Computed values

| Crystal | Space group | System | Functional | Calculated Eg,surf [eV] |
|---|---|---|---|---|
| AgCu2S4Ta(101) | P-42m, No. 111 | a half-occupied layer of AgCu termination above S | r2SCAN | 1.87 |